| formula | symmetry | theory | remark | magnetic moment per formula unit [μB] |
|---|---|---|---|---|
| CrF6Mn | R-3 | r2SCAN+rVV10 | other calculations of this phase find no net moment | 7.00 |
| Ba3Pb2Se2 | R-3m | r2SCAN+rVV10 | - | 0.00 |
| Sr2PdZn | R3m | r²SCAN | - | 0.00 |
| CuOSSn | P4/nmm | r2SCAN+rVV10 | - | 0.00 |
| CrAs2S4 | P-1 | PBEsol | - | 0.00 |
| EuIn2As2 | P63/mmc | BLYP | - | 6.96 |
| B2BiO6Sc | R-3 | r2SCAN+rVV10 | - | 0.00 |
| CoPd4 | C2/m | PBEsol | doubtful: it relaxed to a cell whose proportions differ from the given one's by over 8%; another spin order may be lower | 3.03 |
| CaLaAl2Si2 | P-6m2 | r²SCAN | - | 0.00 |
| PtSeSn | Pca21 | HSE06 | - | 0.00 |
| Co3FeNi8O16 | R3m | PBE+U | another spin order may be lower | 5.01 |
| (SCl2)(POCl3) | P21/m | r²SCAN | - | 0.00 |
| EuS4SnSr2 | P2/m | r²SCAN | - | 7.00 |
| Sc2BiNiO6 | R3 | PBEsol | other calculations of this phase find no net moment | 1.0 |
| Br8H2OsTl | C2/m | r2SCAN+rVV10 | - | 0.00 |
| TiTaMnCo | F-43m | r²SCAN | - | 1.06 |
| Li2O5SiZr | P4/nmm | r²SCAN | - | 0.00 |
| Ga2SnVO4 | C2/m | r2SCAN+U+rVV10 | - | 0.00 |
| Co2O6PdRh | R3 | r²SCAN | - | 2.99 |
| C3N4 | I-42m | r²SCAN | - | 0.00 |
| monoclinic NbTe2 | C2/m | r²SCAN | - | 0.00 |
| K5As4 | P21/c | r2SCAN+rVV10 | the magnetic order is undecided | 0.97 |
| La2MnO6Ti | P4/mmm | r²SCAN | another spin order may be lower | 3.81 |
| BiC4Li4 | P3m1 | r²SCAN | - | 0.00 |